Computed values

B3LYP predicts that ordered Hf₀.₇₅Zr₀.₂₅O₂ (Cm, #8) (remark: doubtful: it includes the strain energy of another functional's geometry) has an E − E(Pm ordering) of -0.120 meV per atom.